First-principles data

## NaGeSb (space group #156)
BEEF-vdW results
unit-cell volume: 86.82 Å³
number of atoms in the cell: 3

## Mg4S3O5 (space group R3)
GGA-PBEsol results
unit cell volume (hexagonal axes, 36 atoms): 452.3 Å³
volume per atom: 12.56 Å³

## Y₃Th₁₂P₁₆ (space group #229)
r²SCAN results
unit-cell volume: 1595 Å³
number of formula units Z: 2

## SrMgF4 (space group P21)
rev-vdW-DF2 results
unit cell volume: 966.2 Å³
number of formula units Z: 12

## RbLi₂Sb (space group #166)
PET-MAD-S 1.6 (machine-learned potential) results
volume of the unit cell (hexagonal axes): 361.4 Å³
number of atoms in the cell: 12
volume per atom: 30.11 Å³

## Zr2CBr2 (space group P-3m1)
rev-vdW-DF2 results
unit-cell volume (Z = 1): 99.85 Å³

## Zn₂SbI (space group #122)
r2SCAN+rVV10 results
cell volume: 486.6 Å³
number of atoms in the cell: 16

## AsF₅ (space group #87)
r2SCAN+rVV10 results
unit cell volume (Z = 2): 145.9 Å³

## LaRh₂InSb (space group #107)
GGA-PBEsol results
volume of the conventional unit cell: 215.1 Å³
number of atoms in the cell: 10
volume per atom: 21.51 Å³

## HfZr₂Co₃Zn₃In₃ (space group #44)
vdW-DF3-opt1 results
unit cell volume: 379.1 Å³
number of formula units Z: 2
volume per atom: 15.79 Å³

## zincblende SiGe
PET-OMat-S (machine-learned potential) results
cell volume: 175.6 Å³
number of formula units Z: 4

## CdMn₂O₃ (space group #164)
r2SCAN+U results
cell volume: 69.96 Å³
number of atoms in the cell: 6
volume per atom: 11.66 Å³

## Rb₂Ba₃Cr₃Re₂O₂₀ (space group #82)
r²SCAN results
conventional cell volume (Z = 2): 1028 Å³

## Au₂AgZn₄ (space group #166)
r2SCAN+SOC results
unit-cell volume (hexagonal axes): 346.2 Å³
number of formula units Z: 3

## BGa4P4Sb (space group R3m)
GGA-PBEsol results
volume of the unit cell (hexagonal axes): 594.2 Å³
number of formula units Z: 3
volume per atom: 19.81 Å³

## CaAu2Si2 (space group I4/mmm)
r²SCAN results
volume of the unit cell: 188.5 Å³
number of formula units Z: 2